1. Sc2Co (I4/mcm), (211) surface, ending in Co over Sc: r²SCAN γ_surf 1.15 J m⁻²